rVV10 run on CdMn2Br6 [P-31m, No. 162], free-standing 2D crystal, 2 layers finished: cleavage energy = 0.28 J/m2
HSE06 hybrid DFT run on CsRbLi4AsP [Pmm2, No. 25] finished: lowest optical phonon at the zone centre (negative if imaginary) = 38.75 cm⁻¹
r2SCAN meta-GGA run on YHfPt [P4/nmm] finished: mean Bader charge (Y) = 1.58 e, mean Bader charge (Hf) = 1.47 e, mean Bader charge (Pt) = -3.05 e
r2SCAN meta-GGA run on Mg2AuN [R-3m, No. 166] finished: shear modulus = 39.4 GPa, Young's modulus = 104 GPa, Poisson ratio = 0.32, density = 7.46 g/cm³, hydrostatic bulk modulus = 94.1 GPa, universal anisotropy index = 0.48
r2SCAN shifted to the HSE06 gap + spin-orbit coupling run on K2TlNpO6 [Fm-3m, No. 225] finished: direct absorption at 589 nm = 0.00 per μm, efficiency of an ideal solar cell 0.5 μm thick by direct absorption = 10.2 %
r2SCAN meta-GGA run on Sc3NiAu2 [P4/mmm, No. 123], on the lattice of Sc3NiZn2 finished: density of states within about 0.2 eV of the Fermi level = 0.658 states/eV per atom, Drude plasma energy (mean over directions) = 5.647 eV, Drude plasma energy (in the basal plane) = 6.118 eV, Drude plasma energy (along c) = 4.561 eV, resistivity times mean free path, ρλ (mean over directions) = 9.499 10⁻¹⁶ Ω m², resistivity times mean free path, ρλ (in the basal plane) = 8.595 10⁻¹⁶ Ω m²
HSE06 hybrid DFT run on monoclinic HfO2, Y(Hf)–Li(i) (remark: some electrons of Y_Hf–Li_i(-2) may be the host's own; shallow levels aren't counted) finished: lowest stable charge = -2 e
r2SCAN meta-GGA run on Ca3AgGa2 [Cmmm, No. 65] (remark: metallic, and in good metals electrons carry most of the heat) finished: bulk over shear modulus = 1.83, longitudinal sound speed = 4.18 km/s, transverse sound speed = 2.35 km/s, mean sound speed = 2.61 km/s, Debye temperature = 268 K, minimum lattice thermal conductivity = 0.59 W/(m K)
r2SCAN meta-GGA run on Ca3UZr2P6 [C2/m, No. 12] finished: energy of formation = -1.45 eV/atom
r2SCAN with HSE06 band edges run on pyrochlore Sc2Si2O7 [Fd-3m], interstitial H finished: transition level above valence band (+1/-1) = 3.84 eV, transition level below conduction band (+1/-1) = 1.83 eV
HSE06 + spin-orbit coupling run on Ti3O5(SeO3) [P1], holes finished: Seebeck coefficient at 600 K (doping 1e+18 per cm³) = 758 μV/K, Seebeck coefficient at 600 K (doping 1e+19 per cm³) = 560 μV/K, Seebeck coefficient at 600 K (doping 1e+20 per cm³) = 362 μV/K, Seebeck coefficient at 600 K (doping 1e+21 per cm³) = 165 μV/K
r2SCAN meta-GGA run on Ca5Pt2Sb [I4/mcm, No. 140] finished: plasma frequency = 2.25 eV, rms Fermi velocity = 3.09 ×10⁵ m/s, resistivity times mean free path = 32.3 ×10⁻¹⁶ Ω m², lowest plasma frequency = 1.76 eV, highest plasma frequency = 2.46 eV, resistivity times mean free path along best axis = 27.9 ×10⁻¹⁶ Ω m²